DFT results

With DFT (r2SCAN), we obtain for InLuO3 (space group R3c) a unit cell volume (hexagonal axes, 30 atoms) of 396.4 Å³.
Calculations on PuCs2F6 (space group Fm-3m) with r²SCAN+rVV10 yield a unit cell volume (36 atoms) of 776.5 Å³ and a volume per atom of 21.57 Å³.
Calculations on Sc2Mn3Cd4 (space group Fmmm) with DFT (PBEsol) (remark: doubtful: it relaxed to a cell whose proportions differ from the given one's by over 8%) yield a unit cell volume of 623.1 Å³, a number of atoms in the cell of 36 and a volume per atom of 17.31 Å³.
Calculations on WNbSi4 (space group P21/m) with MACE-MPA-0 (machine-learned potential) yield a unit cell volume (Z = 2) of 167.7 Å³ and a volume per atom of 13.98 Å³.
With r²SCAN+rVV10, we obtain for BiCdSr2As (space group Cmc21) a unit cell volume of 623.2 Å³ and a number of formula units Z of 4.
With DFT (r2SCAN), we obtain for Ga2InSr8 (space group C2/m) a unit cell volume of 866.8 Å³ and a number of formula units Z of 2.
With hybrid DFT (HSE06), we obtain for MgGeV2O8 (space group C2/m) a unit cell volume (Z = 4) of 562.6 Å³ and a volume per atom of 11.72 Å³.
With DFT (PBEsol), we obtain for GeSnSTe (space group R3m) a unit cell volume (hexagonal axes) of 600.2 Å³ and a number of formula units Z of 6.
With HSE06+D3, we obtain for NiLaC2 (space group Amm2) a unit cell volume of 106.4 Å³, a number of formula units Z of 2 and a volume per atom of 13.30 Å³.
With DFT (PBE), we obtain for B2 AuMg a unit cell volume (Z = 1) of 36.54 Å³.
With DFT (r2SCAN), we obtain for BeCo2Ta (space group Fm-3m) a unit cell volume of 188.8 Å³ and a number of atoms in the cell of 16.
Calculations on TiMo2 (space group Cmcm) with hybrid DFT (HSE06) yield a unit cell volume of 186.3 Å³ and a number of atoms in the cell of 12.
Calculations on ZrInCuSe3 (space group P21/m) with DFT (r2SCAN) yield a unit cell volume (Z = 2) of 294.2 Å³.
Calculations on SnZrO4 (space group Cmmm) with DFT (LDA) yield a unit cell volume of 144.8 Å³, a number of formula units Z of 2 and a volume per atom of 12.07 Å³.
With DFT (PBEsol), we obtain for TiMoN2 (space group P-6m2) a unit cell volume (4 atoms) of 38.00 Å³.
With DFT (PBE), we obtain for Sn3AlV12 (space group Pmmm) a unit cell volume of 239.2 Å³ and a number of atoms in the cell of 16.
Calculations on Nd2EuVSe6 (space group Pnn2) with DFT (r2SCAN) yield a unit cell volume of 996.0 Å³ and a number of atoms in the cell of 40.
Calculations on GaPtIr3Ge3 (space group Pm) with DFT (r2SCAN) yield a unit cell volume (Z = 1) of 126.9 Å³.
Calculations on GeSnSSe (space group R3m) with DFT (LDA) yield a unit cell volume (hexagonal axes) of 268.0 Å³ and a number of formula units Z of 3.
Calculations on AlIn7As8 (space group Amm2) with PET-MAD-S 1.6 (machine-learned potential) yield a unit cell volume of 885.0 Å³ and a number of atoms in the cell of 32.
Calculations on BaS2 (space group C2/c) with r²SCAN+rVV10 yield a unit cell volume of 350.4 Å³ and a number of formula units Z of 4.
With r²SCAN+rVV10, we obtain for Sn3S4 (space group C2/m) a unit cell volume of 338.5 Å³ and a number of atoms in the cell of 14.
Calculations on Cu2BiSbS4 (space group Pmn21) with DFT (PBEsol) yield a unit cell volume of 329.0 Å³ and a number of formula units Z of 2.
Calculations on Al4As3Bi (space group Amm2) with AM05 yield a unit cell volume of 402.1 Å³ and a number of atoms in the cell of 16.
Calculations on Au2HfAl (space group Fm-3m) with revTPSS yield a unit cell volume (16 atoms) of 279.5 Å³.
With DFT (PBEsol), we obtain for CaHf3N (space group R-3m) a unit cell volume (hexagonal axes) of 280.4 Å³ and a number of formula units Z of 3.
With DFT (r2SCAN), we obtain for MgCdGe2P4 (space group I-4) a unit cell volume of 355.3 Å³ and a number of formula units Z of 2.
With DFT (r2SCAN), we obtain for Pb6AgBa (space group P4/mmm) a unit cell volume of 269.2 Å³ and a number of formula units Z of 1.
Calculations on Cu2Ta (space group Fd-3m) with OFR2 yield a unit cell volume of 319.2 Å³, a number of atoms in the cell of 24 and a volume per atom of 13.30 Å³.
With r²SCAN+U, we obtain for Fe2Mo3O12 (space group P21/c) a unit cell volume (68 atoms) of 1108 Å³.
With DFT (r2SCAN), we obtain for Ti4CaSrBa2O12 (space group I4/mmm) a unit cell volume of 488.3 Å³ and a number of formula units Z of 2.
With DFT (r2SCAN), we obtain for SnHf2GeO8 (space group I-4m2) a unit cell volume (24 atoms) of 295.6 Å³.